First-principles data

ScPdCu4 in F-43m | r²SCAN | total magnetic moment: 0.00 μB per formula unit